| Compound | Space group | Functional | Result |
|---|---|---|---|
| hexagonal Ti2NCl | P-6m2, no. 187 | DFT-PBE | unit cell volume (4 atoms) 49.97 Å³; volume per atom 12.49 Å³ |
| ZnCd2F2Br4 | Pmmm | DFT-PBEsol | conventional cell volume 506.1 Å³; number of formula units Z 2 |